Simulation summary

[r2SCAN+U+rVV10] Tc2NiO8 [C2/m, No. 12]: energy above hull = 142 meV/atom, density = 3.91 g/cm³